DFT results

Task: estimate the rVV10 result for cubic carbon dioxide (CO2) [Fm-3m, cubic].
Answer: volume of the unit cell (12 atoms) 94.74 Å³ and volume per atom 7.895 Å³